At the HSE06 level, BaTa2S6 (C2/m) shows a computed band gap of 2.00 eV. According to r²SCAN+SOC, Hf2InC MAX phase (P63/mmc) (remark: The undoped crystal's own electrons and holes change the coefficient by 10 μV/K or more up to 10²¹ per cm³ at 300 K, up to 10²¹ at 600 K and up to 10²¹ at 900 K, and the second set's often at heavier doping and lower temperature too. Those values hang on the overlap, and on giving electrons and holes the same relaxation time. r2SCAN can close a real gap) has a undoped Seebeck coefficient (300 K) of 1 μV/K, a undoped Seebeck coefficient (600 K) of 4 μV/K and a undoped Seebeck coefficient (900 K) of 7 μV/K. According to r²SCAN+U+rVV10, CuPuBr5 (#15) has a sizes of spin moments (with spin-orbit coupling, Pu) of 3.95 μB and a net spin moment (with spin-orbit coupling) of 3.88 μB per formula unit. At the LDA level, WVS4 (#35) shows a density of states within about 0.2 eV of the Fermi level of 0.481 states/eV per atom. At the r2SCAN level, GdRh3 (#221) shows an energy of formation of -0.45 eV per atom. At the r2SCAN level, Li8PuO6 (R-3) shows an effective density of valence states at 300 K of 6.9e+20 per cm³, a distance to the next valence band of its spin of 0.13 eV and a distance to the valence top of the other spin of 2.05 eV. At the r2SCAN level, LiSr2CuP2 (#187) shows a volume of 21.3 Å³ per atom. At the HSE06 level, N on O's site next to interstitial F in InGaZnO4 (P2/m) (an ordered alloy) (remark: N_O–F_i(+1) can rearrange into a lower defect; the host may rearrange around N_O–F_i(+1); N_O–F_i can rearrange into a lower defect; F_i can rearrange into a lower defect) shows a binding energy (positive if they attract) (Fermi level at mid-gap) of 1.08 eV. According to r²SCAN with HSE06 band edges, Zr/CdTe(001) (remark: this method failed a lab check: a barrier's change between two contacts on one III–V crystal; this method failed a lab check: a barrier's change between two nitrides or other such compounds on Si or Ge) has an electron barrier of 0.45 eV and a hole barrier of 0.79 eV. At the r2SCAN level, BaSeO4 (#14) shows a distance to the next valence band of 0.00 eV. At the r2SCAN level, Zr2Ru5Si3 (#36) shows an elastic constant (C11) of 308 GPa, an elastic constant (C12) of 168 GPa, an elastic constant (C13) of 190 GPa, an elastic constant (C22) of 358 GPa, an elastic constant (C23) of 178 GPa and an elastic constant (C33) of 297 GPa. According to r2SCAN, alpha-PbGe4O9 has an electrons per atom (filled shells, Pb 6s) of 1.9, a band centre from the valence band top (filled shells, Pb 6s) of -5.04 eV, an electrons per atom (filled shells, Pb 6p) of 0.7, a band centre from the valence band top (filled shells, Pb 6p) of -2.57 eV, an electrons per atom (filled shells, Ge 4s) of 0.6 and a band centre from the valence band top (filled shells, Ge 4s) of -7.20 eV. At the r2SCAN level, Hf3Ni7 (#2) shows a density of states within about 0.4 eV of the Fermi level of 0.640 states/eV per atom. At the TASK level, CsHf2N3 (#164) shows a computed smallest direct gap of 2.877 eV. According to r2SCAN, Cr5Te2Se6 (#12) has a field gradient Vzz (Te) of 11.5 ×10²¹ V/m² and a field gradient's asymmetry (Te) of 0.72. According to r²SCAN+rVV10, GeSeS (Pmm2) has a band centre from the valence band top (filled shells, S 3p) of -3.61 eV.